Computed values

Crystal, Symmetry, Functional, r2SCAN-calculated energy of nondissociative adsorption of H2O [eV]
(111) Li2Pt3P surface, No. 212, r2SCAN meta-GGA, -0.82